Within HSE12, hexagonal Mo₂CSi (P6₃/mmc) is found to have a volume of the conventional unit cell (8 atoms) of 100.3 Å³.
CaCu5-type LaCu₅ was studied in DFT-r2SCAN, where its unit cell volume equals 93.23 Å³, its number of atoms in the cell equals 6 and its volume per atom equals 15.54 Å³.
orthorhombic GeSiC (Imm2) was studied in r²SCAN+rVV10, where its unit cell volume (12 atoms) equals 169.8 Å³ and its volume per atom equals 14.15 Å³.
Within DFT-PBEsol, HfIr2In (Fm-3m) is found to have a conventional cell volume (Z = 4) of 267.4 Å³.
CaZn2Si (R-3m) was studied in PET-MAD-S 1.6 (machine-learned potential), where its cell volume V (hexagonal axes, Z = 3) equals 237.7 Å³ and its volume per atom equals 19.81 Å³.
orthorhombic Sr₂ZrO₄ (Pbam) was studied in rigid-ion Morse (force field), where its cell volume (Z = 2) equals 216.2 Å³.
Within SCAN, SnMoS4 (Imma) is found to have a volume of the conventional unit cell (Z = 4) of 535.1 Å³.
Within B3LYP, wolframite-type indium tantalate is found to have a unit cell volume (Z = 2) of 148.7 Å³ and a volume per atom of 12.39 Å³.